We ran DFT (PBE) on AsIn4P3 [Amm2] and found that its unit cell volume is 435.2 Å³ and its number of formula units Z is 2.
We ran DFT (r2SCAN) on ScAlO3 [Cmc21] and found that its volume of the conventional unit cell (20 atoms) is 238.2 Å³.
When VW7 [R-3m] is calculated with DFT (r2SCAN), the cell volume (hexagonal axes) is 747.8 Å³, the number of formula units Z is 6 and the volume per atom is 15.58 Å³.
We ran MS0 on HfFe2In [P4/mmm] (remark: doubtful) and found that its volume of the unit cell is 64.03 Å³, its number of formula units Z is 1 and its volume per atom is 16.01 Å³.
When Cu3Pt [Fmmm] is calculated with MACE-MPA-0 (machine-learned potential), the volume of the unit cell is 207.6 Å³ and the number of formula units Z is 4.
We ran DFT (r2SCAN) on ScZr2N3 [C2/m] and found that its unit cell volume is 283.4 Å³ and its number of formula units Z is 4.
When KLiNaP [R3m] is calculated with PET-OMat-S (machine-learned potential), the unit cell volume (hexagonal axes, 12 atoms) is 321.1 Å³ and the volume per atom is 26.76 Å³.
When CrMoW [P4/nmm] is calculated with DFT (PBEsol), the unit cell volume (Z = 2) is 84.88 Å³.
When MgHfIrTl [F-43m] is calculated with DFT (PBEsol), the cell volume V is 284.2 Å³, the number of atoms in the cell is 16 and the volume per atom is 17.76 Å³.
When Sr2ZrRuO6 [I4/m] is calculated with MACE-MPA-0 (machine-learned potential), the conventional cell volume (Z = 2) is 269.6 Å³.
We ran PET-MAD-S 1.6+D3(BJ) (machine-learned potential) on AlN3Sc2 [Immm] and found that its unit cell volume (Z = 2) is 122.6 Å³.
When BTa2 [I4/mcm] is calculated with hybrid DFT (HSE06), the unit cell volume is 162.7 Å³ and the number of atoms in the cell is 12.
When Ag2HgSe4Si [I-42m] is calculated with DFT (r2SCAN), the unit cell volume (16 atoms) is 413.9 Å³.
When NNbO2Sr [P4/mmm] is calculated with DFT (PBEsol), the volume of the unit cell (Z = 1) is 65.29 Å³.
We ran SevenNet-0 (machine-learned potential) on Cd3Ga2O6 [R3m] and found that its cell volume (hexagonal axes, 33 atoms) is 456.4 Å³.
We ran DFT (r2SCAN) on AuNa2Zn3 [R-3m] and found that its unit cell volume (hexagonal axes) is 329.0 Å³ and its number of formula units Z is 3.